compound	space group	system	theory	remark	Seebeck coefficient α for a doping density of 1e+18/cm³ at 300 K [μV K⁻¹]	Seebeck coefficient α for a doping density of 1e+19/cm³ at 300 K [μV K⁻¹]	Seebeck coefficient α for a doping density of 1e+20/cm³ at 300 K [μV K⁻¹]	Seebeck coefficient α for a doping density of 1e+21/cm³ at 300 K [μV K⁻¹]
copper oxide (Cu$_2$O$_3$)	Fdd2, No. 43	n-type conduction	r2SCAN+SOC	The undoped crystal's own electrons and holes change the coefficient by 10 μV/K or more up to 10¹⁸ per cm³ at 300 K, up to 10²⁰ at 600 K and up to 10²⁰ at 900 K, and the second set's often at heavier doping and lower temperature too. Those values hang on the gap, and on giving electrons and holes the same relaxation time. r2SCAN usually makes a gap too narrow. HSE06 gives these bands a gap of 1.52 eV	-619	-432	-238	-74